Calculated properties

| Compound | Space group | System | Functional | Result | lab value |
|---|---|---|---|---|---|
| antifluorite dirubidium selenide | - | biaxial ε∥ = +1.2%, (001) plane | PET-MAD-S 1.6 (machine-learned potential) | E(ε) − E(0) 0.994 meV atom⁻¹; avg. in-plane stress (+ = tension) 0.322 GPa | - |
| Hf₆PtAl₂ | P6̄2m | - | DFT (r2SCAN) | V/N 20.1 Å³ per atom | - |
| BiSeI (bismuth selenide iodide) | Pnma | - | r2SCAN+D4 | net spin moment 0.00 μB/atom | - |
| NiIrGaGe | R3 | (101̄1)-oriented surface | RPBE | energy of carbon adsorption with the revised Perdew–Burke–Ernzerhof (RPBE) functional 2.47 eV | - |
| Sc₂AlN₃ | I4/mmm | - | DFT-PBEsol | a 3.098 Å; cell parameter along the c axis 12.97 Å; density 4.238 g/cm^3; average nearest-neighbor distance ⟨dNN⟩ 2.092 Å | - |
| zinc-blende ZnSe | - | under 2 GPa pressure | DFT-PBEsol | a 5.577 Å; density 5.527 g/cm^3; average nearest-neighbor distance ⟨dNN⟩ 2.415 Å; minimum distance from Zn to its nearest neighbors 2.415 Å; longest Zn–X distance (X = first-shell neighbor) 2.415 Å; volumetric strain -2.777 % | ZnSe (F-43m) at ambient pressure: density 5.26 g/cm³ (300 K); ZnSe (cubic, F-43m) at ambient pressure: a = 5.667 Å |
| RbYS₂ | R3̄m | - | DFT-PBEsol | GH 28.79 GPa; aggregate Young's modulus Y (VRH) 71.60 GPa; c11 90.15 GPa; c12 24.85 GPa; c13 26.37 GPa | - |
| strained Si:B (N_B = 7.5×10¹⁴ cm⁻³, ε = −0.1%) | - | - | VASP (PBEsol) | dopant binding energy EB 39.1 meV; square root of the mean-square radius 2.89 nm; freezeout temperature 68.6 K | - |
| HgNiF₆ | R3̄ | - | DFT (r2SCAN) | net spin moment 0.00 μB/atom | - |
| antifluorite dirubidium telluride | - | - | r2SCAN+rVV10 | m*_DOS,e 0.31 m_0; minimum directional electron effective mass 0.32 m_0; heaviest principal electron mass 0.32 m_0; energy separation to the next conduction band at the CBM 2.58 eV; density of states effective mass of holes mdh 21.49 m_0; mh* along the lightest direction 8.60 m_0 | - |
| InZrS2 | R-3m | - | DFT (r2SCAN) | density 4.68 g/cm^3; energy relative to competing phases 57 meV atom⁻¹; cohesive energy of the solid 4.79 eV per atom; electronic DOS g(EF) 0.50 per eV per atom | - |
| body-centered cubic elemental tin | - | - | PET-MAD-S 1.6 (machine-learned potential) | energy relative to the β-Sn phase 105.7 meV atom⁻¹ | - |
| rock-salt aluminium nitride | - | (110)-oriented surface, d_slab = 5.7 Å | PBE0@PBE | theoretical electronic band gap 2.75 eV | bulk AlN (wurtzite, P63mc): band gap 6.0 eV (300 K) |
| TiSnS₄ | I4̄ | - | DFT-PBEsol | c13 15.96 GPa; c33 36.98 GPa; c44 14.29 GPa; Poisson's ratio νH in the Hill approximation 0.231; polycrystalline longitudinal sound velocity 2.970 km s⁻¹; polycrystalline transverse sound velocity 1.758 km s⁻¹ | - |
| La2Pt | Pnma | no spin | DFT (r2SCAN) | formation energy from the elements -0.82 eV per atom | - |
| KNiO2 | C2/m | double counting: following, kelvin: 600 | PBEsol+DMFT at 600 K, paramagnetic | paramagnetic bandgap Eg calculated with DMFT 0.3 eV; largest dynamically screened local magnetic moment along a single axis in the paramagnetic phase (DMFT) 1.0 Bohr magnetons; largest equal-time local moment ⟨m_z²⟩^(1/2) from dynamical mean-field theory (DMFT) 1.37 Bohr magnetons | - |